Formula, Symmetry, Case, Theory, Remark, top zone-centre optical mode [1/cm]
Sn3Si6C, Imm2, at 2 GPa, r2SCAN, without LO-TO splitting, 505